Calculated properties

Within r2SCAN, recoil-free γ-ray resonance absorption by iron-57 in TiFeIrAl (No. 216) is found to have an isomer shift against α-iron (Fe) of 0.26 mm/s and a quadrupole splitting (Fe) of 0.00 mm/s.
Within r2SCAN, recoil-free γ-ray resonance absorption by iron-57 in Ti8FeCu3 (No. 123) is found to have an isomer shift against α-iron (Fe) of -0.30 mm/s, a quadrupole splitting (Fe) of 0.14 mm/s, a field gradient Vzz (Fe) of 0.86 ×10²¹ V/m² and a field gradient's asymmetry (Fe) of 0.00.